HfZr₂Ru₃ [P4/mmm, no. 123] by HSEsol -> cell volume V 100.0 Å³, number of atoms in the cell 6
TiZrSnS₂Se₄ [Cm, no. 8] by DFT (LDA) -> unit-cell volume 399.3 Å³, number of atoms in the cell 18
CsPt₄HgAs [Cmmm, no. 65] by DFT-r2SCAN -> unit-cell volume (Z = 4) 645.7 Å³, volume per atom 23.06 Å³
CdZnTe2 [Pmm2] by Stillinger-Weber (force field) -> unit-cell volume 372.7 Å³, number of atoms in the cell 12, volume per atom 31.06 Å³
ordered PdNiSn₀.₅Ge₀.₅ [P-1, no. 2] by MACE-MPA-0 (machine-learned potential) -> volume of the unit cell (12 atoms) 182.0 Å³
Ba₅Cd₂Sb₄O₂ [C2/m, no. 12] by r2SCAN+rVV10 -> volume of the unit cell (26 atoms) 768.0 Å³, volume per atom 29.54 Å³
CuAgF₂ [Pmma, no. 51] by vdW-DF3-opt2 -> unit cell volume 99.74 Å³, number of formula units Z 2, volume per atom 12.47 Å³
Ba₄O(O₂)₃ [I4/mmm, no. 139] by DFT-r2SCAN -> volume of the unit cell 389.4 Å³, number of atoms in the cell 22, volume per atom 17.70 Å³
SrPb₂F₆ [Immm, no. 71] by r2SCAN+rVV10 -> volume of the conventional unit cell 300.3 Å³, number of atoms in the cell 18
spinel MgTi₂O₄ by PET-OMat-S (machine-learned potential) -> unit cell volume (56 atoms) 625.3 Å³
InBiO₂ [P6₃/mmc, no. 194] by DFT-r2SCAN -> unit cell volume (Z = 2) 134.4 Å³
CaCu2Sn2 [C2/m] by DFT-PBEsol -> unit-cell volume 206.7 Å³, number of formula units Z 2, volume per atom 20.67 Å³
RhSeCl [P6₃mc, no. 186] by r2SCAN+rVV10 -> volume of the unit cell 123.4 Å³, number of formula units Z 2
CrWF₆ [R-3, no. 148] by DFT-PBEsol -> volume of the unit cell (hexagonal axes) 317.9 Å³, number of formula units Z 3
Mo₂N (dimolybdenum nitride) [Pmmn, no. 59] by DFT (LDA) -> volume of the conventional unit cell 69.40 Å³, number of formula units Z 2
Mn₆OsPtN₂ [P4/mmm, no. 123] by DFT-PBE (remark: doubtful) -> volume of the unit cell 116.3 Å³, number of atoms in the cell 10
V₂Ir₃In [P4/mmm, no. 123] by DFT-HSE06 -> volume of the unit cell 87.14 Å³, number of atoms in the cell 6
Sr₂CaZn₂P₄ [C2/m, no. 12] by DFT-r2SCAN -> volume of the unit cell (Z = 2) 395.5 Å³
ScFe₂NiC [P4/mmm, no. 123] by DFT-r2SCAN -> unit cell volume (5 atoms) 58.95 Å³, volume per atom 11.79 Å³
O3-sodium chromite [R-3m, no. 166] by PBE+U -> unit cell volume (hexagonal axes) 128.9 Å³, number of atoms in the cell 12
PbSnGeTe₃ [P3m1, no. 156] by r2SCAN+rVV10 -> volume of the conventional unit cell 185.4 Å³, number of formula units Z 1
Mg₂YWO₆ [R3, no. 146] by DFT-r2SCAN -> volume of the conventional unit cell (hexagonal axes) 341.5 Å³, number of atoms in the cell 30
PtPdNi₄ [R-3m, no. 166] by DFT-PBE -> unit cell volume (hexagonal axes) 242.3 Å³, number of atoms in the cell 18
PrFeSi [P4/nmm, no. 129] by DFT-r2SCAN -> unit-cell volume 120.4 Å³, number of formula units Z 2